Calculated properties

LiBa4Ge2ON5 in P1 | r2SCAN | unit-cell volume (Z = 1): 238.7 Å³
ScTaO4 in P-4m2 | PET-MAD-S 1.6+D3(BJ) (machine-learned potential) | unit-cell volume (Z = 1): 62.49 Å³
AlAsO4 in I-4 | r2SCAN | volume of the unit cell: 195.2 Å³ | number of atoms in the cell: 12
Ru3Mo in Pmmm | rev-vdW-DF2 | unit cell volume (4 atoms): 56.48 Å³
YRu4Si6 in I-42m | PBEsol | unit cell volume: 348.9 Å³ | number of atoms in the cell: 22
rock-salt ScAs in Fm-3m | PBEsol | volume of the unit cell (8 atoms): 158.9 Å³ | volume per atom: 19.87 Å³
PbAl2S4 in I422 | optB88-vdW | unit cell volume (Z = 2): 336.3 Å³ | volume per atom: 24.02 Å³
Cu3AgBr2Cl6 in Cm | r²SCAN+D3(BJ) | volume of the unit cell (24 atoms): 553.8 Å³